Computed values

Au₂BiTe (space group R-3m, No. 166) was studied in r2SCAN+rVV10, where its 5s orbital population per Te atom (occupied states) equals 1.9, its occupied Te 5s band centre relative to EF equals -11.68 eV, its 5p orbital population per Te atom (occupied states) equals 4.4 and its occupied Te 5p band centre relative to EF equals -3.53 eV.

PbTeS3 (space group Pnma) was studied in r2SCAN+rVV10, where its 6s orbital population per Pb atom (occupied states) equals 1.9, its Pb 6s-band center vs. VBM (occupied states) equals -7.07 eV, its 6p orbital population per Pb atom (occupied states) equals 1.5, its 5s orbital population per Te atom (occupied states) equals 1.9, its Te 5s-band center vs. VBM (occupied states) equals -11.35 eV and its 5p orbital population per Te atom (occupied states) equals 3.0.

Within r2SCAN meta-GGA, BaAlSi (space group P-6m2) is found to have a 5p orbital population per Ba atom (occupied states) of 6.0, an occupied Ba 5p band centre relative to EF of -13.75 eV, a 3p orbital population per Al atom (occupied states) of 2.6, an occupied Al 3p band centre relative to EF of -2.99 eV, a 3p orbital population per Si atom (occupied states) of 3.5 and an occupied Si 3p band centre relative to EF of -2.66 eV.

Within r2SCAN+rVV10, BaAg₂SiSe₂S₂ (space group C2, No. 5) is found to have a 4d orbital population per Ag atom (occupied states) of 9.8, an Ag 4d-band center vs. VBM (occupied states) of -4.27 eV, a 5p orbital population per Ba atom (occupied states) of 6.0, a Ba 5p-band center vs. VBM (occupied states) of -13.56 eV, a 3p orbital population per Si atom (occupied states) of 2.2 and a 4p orbital population per Se atom (occupied states) of 4.9.

Within r2SCAN meta-GGA, Pa₂FePt₃Si₄ (space group P-4m2, No. 115) is found to have a 5d orbital population per Pt atom (occupied states) of 8.8, an occupied Pt 5d band centre relative to EF of -5.03 eV, a 3p orbital population per Si atom (occupied states) of 2.8 and an occupied Si 3p band centre relative to EF of -4.22 eV.

Within r2SCAN+rVV10, SrSnSe₂ (space group Pmc2₁, No. 26) is found to have a 5s orbital population per Sn atom (occupied states) of 1.8, a Sn 5s-band center vs. VBM (occupied states) of -6.16 eV, a 5p orbital population per Sn atom (occupied states) of 2.0, a 4p orbital population per Se atom (occupied states) of 4.9 and a Se 4p-band center vs. VBM (occupied states) of -2.66 eV.

Y3IrSn2 (space group Pnma) was studied in r2SCAN meta-GGA, where its 5p orbital population per Sn atom (occupied states) equals 3.2 and its occupied Sn 5p band centre relative to EF equals -2.24 eV.

Within r2SCAN+rVV10, Cs2CePa2Se6 (space group C2/m) is found to have a 5f orbital population per Pa atom (occupied states) of 1.9, an occupied Pa 5f band centre relative to EF of -1.12 eV, a 4p orbital population per Se atom (occupied states) of 4.6 and an occupied Se 4p band centre relative to EF of -3.67 eV.

Within r2SCAN meta-GGA, Au₄InSb (space group Cm, No. 8) is found to have a 5s orbital population per Sb atom (occupied states) of 1.8, an occupied Sb 5s band centre relative to EF of -9.43 eV, a 5p orbital population per Sb atom (occupied states) of 3.5 and an occupied Sb 5p band centre relative to EF of -3.56 eV.

Within r2SCAN meta-GGA, Zr8C3ON3 (space group R-3m) is found to have a 4d orbital population per Zr atom (occupied states) of 2.6, an occupied Zr 4d band centre relative to EF of -3.55 eV, a 2p orbital population per C atom (occupied states) of 3.3, an occupied C 2p band centre relative to EF of -3.52 eV, a 2p orbital population per O atom (occupied states) of 4.8 and an occupied O 2p band centre relative to EF of -7.71 eV.

CH₅ClN₆ (space group P2₁/c, No. 14) was studied in r2SCAN+rVV10, where its 2p orbital population per C atom (occupied states) equals 2.0, its C 2p-band center vs. VBM (occupied states) equals -6.45 eV, its 1s orbital population per H atom (occupied states) equals 0.5, its H 1s-band center vs. VBM (occupied states) equals -7.65 eV, its 2p orbital population per N atom (occupied states) equals 3.5 and its N 2p-band center vs. VBM (occupied states) equals -5.38 eV.

ZrPt₂Al₄ (space group Pnma, No. 62) was studied in r2SCAN meta-GGA, where its 4d orbital population per Zr atom (occupied states) equals 3.2, its occupied Zr 4d band centre relative to EF equals -2.14 eV, its 5d orbital population per Pt atom (occupied states) equals 9.0, its occupied Pt 5d band centre relative to EF equals -4.43 eV, its 3p orbital population per Al atom (occupied states) equals 2.2 and its occupied Al 3p band centre relative to EF equals -3.77 eV.

Within r2SCAN meta-GGA, orthorhombic Bi₂MoO₆ is found to have a 6s orbital population per Bi atom (occupied states) of 1.8, a Bi 6s-band center vs. VBM (occupied states) of -7.96 eV, a 6p orbital population per Bi atom (occupied states) of 1.3, a Bi 6p-band center vs. VBM (occupied states) of -3.37 eV, a 4d orbital population per Mo atom (occupied states) of 3.4 and a Mo 4d-band center vs. VBM (occupied states) of -4.52 eV.

KCuMn2Br8 (space group P-3) was studied in r2SCAN+U+rVV10, where its 4p orbital population per Br atom (occupied states) equals 5.5 and its occupied Br 4p band centre relative to EF equals -2.08 eV.

Y8Ge3Te4S (space group R-3m) was studied in r2SCAN+rVV10, where its 4d orbital population per Y atom (occupied states) equals 2.0, its occupied Y 4d band centre relative to EF equals -3.10 eV, its 4s orbital population per Ge atom (occupied states) equals 1.3, its occupied Ge 4s band centre relative to EF equals -8.40 eV, its 4p orbital population per Ge atom (occupied states) equals 3.3 and its occupied Ge 4p band centre relative to EF equals -1.95 eV.

Mg₅Rh₆Sn (space group Cmmm, No. 65) was studied in r2SCAN meta-GGA, where its 4d orbital population per Rh atom (occupied states) equals 8.8, its occupied Rh 4d band centre relative to EF equals -1.92 eV, its 5s orbital population per Sn atom (occupied states) equals 1.3, its occupied Sn 5s band centre relative to EF equals -8.24 eV, its 5p orbital population per Sn atom (occupied states) equals 2.9 and its occupied Sn 5p band centre relative to EF equals -3.81 eV.

Within r2SCAN meta-GGA, Sr2GaGe (space group Amm2) is found to have a 4s orbital population per Ga atom (occupied states) of 1.4, an occupied Ga 4s band centre relative to EF of -5.78 eV, a 4p orbital population per Ga atom (occupied states) of 2.8, an occupied Ga 4p band centre relative to EF of -1.54 eV, a 4s orbital population per Ge atom (occupied states) of 1.5 and an occupied Ge 4s band centre relative to EF of -7.91 eV.

ZnV₂O₆ (space group P-31m, No. 162) was studied in r2SCAN meta-GGA, where its 3d orbital population per Zn atom (occupied states) equals 9.9, its Zn 3d-band center vs. VBM (occupied states) equals -4.36 eV, its 3d orbital population per V atom (occupied states) equals 2.8, its V 3d-band center vs. VBM (occupied states) equals -3.80 eV, its 2p orbital population per O atom (occupied states) equals 4.8 and its O 2p-band center vs. VBM (occupied states) equals -2.78 eV.

Within r2SCAN meta-GGA, Hf2BTe (space group R-3m) is found to have a 5p orbital population per Te atom (occupied states) of 4.4 and an occupied Te 5p band centre relative to EF of -3.94 eV.

Within r2SCAN+rVV10, RbGeH2 (space group C2) is found to have a 1s orbital population per H atom (occupied states) of 1.1 and a H 1s-band center vs. VBM (occupied states) of -4.36 eV.

Within r2SCAN meta-GGA, SrAg₄Sn (space group F-43m, No. 216) is found to have a 4d orbital population per Ag atom (occupied states) of 9.9, an Ag 4d-band center vs. VBM (occupied states) of -4.79 eV, a 5s orbital population per Sn atom (occupied states) of 1.7, a Sn 5s-band center vs. VBM (occupied states) of -6.96 eV, a 5p orbital population per Sn atom (occupied states) of 3.5 and a Sn 5p-band center vs. VBM (occupied states) of -2.03 eV.

Within r2SCAN+rVV10, C₂H₂N₄O₁₂ (space group P2₁/c, No. 14) is found to have a 2p orbital population per O atom (occupied states) of 4.3 and an O 2p-band center vs. VBM (occupied states) of -3.01 eV.

Ca₂YPd₂ (space group P4/mbm, No. 127) was studied in r2SCAN meta-GGA, where its 4d orbital population per Y atom (occupied states) equals 2.1, its occupied Y 4d band centre relative to EF equals -1.65 eV, its 4d orbital population per Pd atom (occupied states) equals 9.5 and its occupied Pd 4d band centre relative to EF equals -3.06 eV.

Ca₂(C₂O₄)Cl₂·2H₂O (space group C2/m, No. 12) was studied in r2SCAN meta-GGA, where its 3p orbital population per Cl atom (occupied states) equals 5.7 and its Cl 3p-band center vs. VBM (occupied states) equals -1.06 eV.

BaVSbO₆ (space group P-31c, No. 163) was studied in r2SCAN meta-GGA, where its 5p orbital population per Sb atom (occupied states) equals 1.0, its Sb 5p-band center vs. VBM (occupied states) equals -4.08 eV, its 2p orbital population per O atom (occupied states) equals 5.0 and its O 2p-band center vs. VBM (occupied states) equals -1.87 eV.

Within r2SCAN meta-GGA, TiNbMoMn (space group F-43m, No. 216) is found to have a 3d orbital population per Ti atom (occupied states) of 2.8, an occupied Ti 3d band centre relative to EF of -1.68 eV, a 4d orbital population per Nb atom (occupied states) of 4.4, an occupied Nb 4d band centre relative to EF of -2.16 eV, a 4d orbital population per Mo atom (occupied states) of 5.5 and an occupied Mo 4d band centre relative to EF of -1.96 eV.

Within r2SCAN+rVV10, BaPd₃Bi (space group Imma, No. 74) is found to have a 5p orbital population per Ba atom (occupied states) of 6.0, an occupied Ba 5p band centre relative to EF of -13.68 eV, a 4d orbital population per Pd atom (occupied states) of 9.5, an occupied Pd 4d band centre relative to EF of -2.71 eV, a 6s orbital population per Bi atom (occupied states) of 1.7 and an occupied Bi 6s band centre relative to EF of -11.62 eV.

Tm₄(Te₄O₁₀)(SO₄)₄ (space group P-1, No. 2) was studied in r2SCAN meta-GGA, where its 5d orbital population per Tm atom (occupied states) equals 1.2, its Tm 5d-band center vs. VBM (occupied states) equals -3.63 eV, its 5s orbital population per Te atom (occupied states) equals 1.4, its Te 5s-band center vs. VBM (occupied states) equals -7.62 eV, its 5p orbital population per Te atom (occupied states) equals 1.9 and its Te 5p-band center vs. VBM (occupied states) equals -3.67 eV.

MgRh₆Ga₅ (space group Immm, No. 71) was studied in r2SCAN meta-GGA, where its 4d orbital population per Rh atom (occupied states) equals 8.5, its occupied Rh 4d band centre relative to EF equals -3.01 eV, its 4s orbital population per Ga atom (occupied states) equals 1.0, its occupied Ga 4s band centre relative to EF equals -8.03 eV, its 4p orbital population per Ga atom (occupied states) equals 2.1 and its occupied Ga 4p band centre relative to EF equals -4.56 eV.

Within r2SCAN meta-GGA, Cu₃ScS₃ (space group R-3, No. 148) is found to have a 3d orbital population per Cu atom (occupied states) of 9.7, a Cu 3d-band center vs. VBM (occupied states) of -2.46 eV, a 3d orbital population per Sc atom (occupied states) of 1.8, a 3p orbital population per S atom (occupied states) of 4.9 and a S 3p-band center vs. VBM (occupied states) of -4.45 eV.

Ba₂Mn₂P₂N (space group C2/m, No. 12) was studied in r2SCAN meta-GGA, where its 2p orbital population per N atom (occupied states) equals 4.5 and its occupied N 2p band centre relative to EF equals -2.87 eV.

Within r2SCAN+rVV10, LiGeSbTe3 (space group P3m1) is found to have a 4s orbital population per Ge atom (occupied states) of 1.9, a Ge 4s-band center vs. VBM (occupied states) of -7.32 eV, a 4p orbital population per Ge atom (occupied states) of 2.1, a 5s orbital population per Sb atom (occupied states) of 1.9, a Sb 5s-band center vs. VBM (occupied states) of -8.87 eV and a 5p orbital population per Sb atom (occupied states) of 2.7.